With r2SCAN+U, we obtain for Pu2Tl2Cl7 in No. 65 a local magnetic moment on Pu of 5.17 Bohr magnetons.
With DFT-r2SCAN, we obtain for NpCm2N4 in No. 55 a local magnetic moment on Np of 1.21 Bohr magnetons and a local magnetic moment on Cm of 6.36 Bohr magnetons.
Calculations on VCaF6 in No. 12 with r2SCAN+U yield a local magnetic moment on V of 0.79 Bohr magnetons.
Calculations on Co3NiRh4 in I4/mmm with DFT-r2SCAN yield a local magnetic moment on Ni of 0.96 Bohr magnetons and a local magnetic moment on Rh of 0.96 Bohr magnetons.